Simulation summary

Q: What does DFT-r2SCAN give for Ag1 Ba1 Zn2 (R3m)?
A: The volume of the conventional unit cell (hexagonal axes) is 307.3 Å³ and the number of formula units Z is 3.

Q: What does DFT-r2SCAN give for CsHfON (Pca21)?
A: The unit cell volume (16 atoms) is 345.0 Å³.

Task: estimate the DFT-r2SCAN result for Cl2 O1 Sr2 (Cmmm).
Answer: conventional cell volume 240.6 Å³ and number of formula units Z 2

Task: estimate the MACE-MPA-0 (machine-learned potential) result for Ga2 Ge1 Rh2 (P$\bar{3}$m1).
Answer: unit-cell volume (5 atoms) 80.32 Å³ and volume per atom 16.06 Å³

Task: estimate the SevenNet-l3i5 (machine-learned potential) result for Y4AlN5 (R-3m).
Answer: unit-cell volume (hexagonal axes) 407.6 Å³, number of formula units Z 3 and volume per atom 13.59 Å³

Q: What does SevenNet-l3i5 (machine-learned potential) give for Ag1 Cl6 Rb2 Sc1 (P4/mmm)?
A: The unit-cell volume is 291.3 Å³, the number of atoms in the cell is 10 and the volume per atom is 29.13 Å³.

Q: What does PET-OMAD-S (machine-learned potential) give for Al1 Cu6 Ga2 Mg3 (C2/m)?
A: The unit-cell volume (Z = 2) is 331.9 Å³.

Q: What does HSE06+D3 give for C$_{28}$H$_{32}$ZnO$_9$ (C2)?
A: The volume of the conventional unit cell is 1258 Å³ and the number of atoms in the cell is 140.

Q: What does rVV10 give for SnWSSe3 (Pm)?
A: The volume of the unit cell (Z = 1) is 149.0 Å³.

Task: estimate the PBE+D3(BJ) result for S1 Se5 Sn3 (R3).
Answer: cell volume V (hexagonal axes, Z = 3) 674.1 Å³

Q: What does DFT-r2SCAN give for Sc2Ta3Ir5 (P-3m1)?
A: The cell volume (10 atoms) is 178.1 Å³.

Q: What does DFT-PBE give for Cd1 P4 (P2$_1$/c)?
A: The conventional cell volume is 210.9 Å³, the number of formula units Z is 2 and the volume per atom is 21.09 Å³.

Q: What does r2SCAN+U give for Al1 Cr1 Cs2 F6 (Fm$\bar{3}$m)?
A: The volume of the unit cell is 648.8 Å³ and the number of formula units Z is 4.

Q: What does r2SCAN+rVV10 give for Ba1 Cu2 Ga1 (P6$_3$/mmc)?
A: The cell volume V (8 atoms) is 176.6 Å³.

Task: estimate the GFN1-xTB (tight binding) result for Ga5 N4 P1 (I$\bar{4}$m2).
Answer: unit cell volume (Z = 2) 295.8 Å³

Q: What does r2SCAN+rVV10 give for ordered ThSe$_{0.5}$S$_{2.5}$ (Pm)?
A: The unit cell volume is 210.7 Å³ and the number of atoms in the cell is 8.

Q: What does r2SCAN+U give for O7 Th1 V2 (P2$_1$/m)?
A: The volume of the conventional unit cell is 343.2 Å³ and the number of formula units Z is 2.

Task: estimate the DFT-r2SCAN result for Ti5Ga3 (I4/mcm).
Answer: cell volume 518.4 Å³ and number of atoms in the cell 32

Q: What does r2SCAN+U give for Cl3 Co1 Cs1 (P6$_3$/mmc)?
A: The volume of the unit cell (Z = 2) is 276.4 Å³ and the volume per atom is 27.64 Å³.

Task: estimate the DFT-PBEsol result for Hf1 Mo2 Nb1 (Pm).
Answer: cell volume 67.98 Å³, number of atoms in the cell 4 and volume per atom 16.99 Å³

Task: estimate the r2SCAN+rVV10 result for As2 Se6 Zn3 (I$\bar{4}$3m).
Answer: volume of the unit cell 1166 Å³, number of atoms in the cell 44 and volume per atom 26.51 Å³

Task: estimate the DFT-PBEsol result for Co2 Mo1 (P6$_3$/mmc).
Answer: cell volume 139.4 Å³ and number of atoms in the cell 12

Task: estimate the DFT-r2SCAN result for Au2 Mo3 N2 (P$\bar{3}$m1).
Answer: unit cell volume 90.51 Å³ and number of atoms in the cell 7

Task: estimate the r2SCAN+U result for FeCr2O4 (Cmcm).
Answer: unit cell volume (Z = 4) 268.0 Å³

Task: estimate the r2SCAN+D3 result for Ba1 N2 (C2/c).
Answer: volume of the conventional unit cell (Z = 4) 218.4 Å³ and volume per atom 18.20 Å³

Q: What does DFT-r2SCAN give for Ca1 Sr1 Zn1 (P4/nmm)?
A: The conventional cell volume (Z = 2) is 208.9 Å³ and the volume per atom is 34.82 Å³.

Task: estimate the r2SCAN+rVV10 result for I6 Li3 Lu1 (P$\bar{3}$1m).
Answer: unit cell volume 323.4 Å³ and number of atoms in the cell 10

Q: What does DFT-r2SCAN give for Co1 Fe3 Ta2 (R$\bar{3}$m)?
A: The cell volume V (hexagonal axes, 18 atoms) is 236.5 Å³.

Task: estimate the DFT-r2SCAN result for Ga1 Ni1 Se2 (Amm2).
Answer: unit cell volume (Z = 8) 666.9 Å³

Q: What does DFT-PBEsol give for Br1 Cs2 Hg1 (Cmcm)?
A: The volume of the unit cell is 778.1 Å³, the number of formula units Z is 4 and the volume per atom is 48.63 Å³.

Task: estimate the r2SCAN+rVV10 result for Co2TeSeBr2 (Pmm2).
Answer: conventional cell volume (6 atoms) 132.2 Å³

Q: What does DFT-PBEsol give for Rh1 Ru1 Zr4 (P4/mmm)?
A: The unit-cell volume (Z = 1) is 111.3 Å³.